Q: What does DFT (PBEsol) give for NaScAsPO7 (P1)?
A: The energy of mixing from NaScAs2O7 and NaScP2O7 in the C2 structure is 2.613 meV/atom.